{"formula": "monoclinic Hf₃Cu₄Zn₂", "sg": "C2/m, monoclinic", "xc": "r2SCAN", "position of the reflectivity dip [nm]": 740, "dip reflectance [%]": 58}
{"formula": "orthorhombic BaCaAu₃", "sg": "Cmcm, orthorhombic", "xc": "r2SCAN", "average volume per atom [Å³ per atom]": 27.1}
{"formula": "orthorhombic Mo₂O₅", "sg": "Pmmn, orthorhombic", "xc": "r2SCAN+U+rVV10", "highest phonon frequency ω_max [cm^-1]": 1043, "highest Γ-point LO phonon wavenumber [cm^-1]": 1029, "average phonon frequency [cm^-1]": 399, "first-moment Debye temperature [K]": 765, "largest phonon band gap [cm^-1]": 47, "zero-point vibrational energy [meV per atom]": 74.1}
{"formula": "tetragonal Rb₃Li(O₂)₄", "sg": "I4/mmm, tetragonal", "xc": "HSE06", "theoretical minimum vertical gap between the valence and conduction bands [eV]": 0.46, "theoretical band gap with SOC [eV]": 0.31, "crystal density [g/cc]": 3.01, "ΔE vs. competing phases [meV per atom]": 117}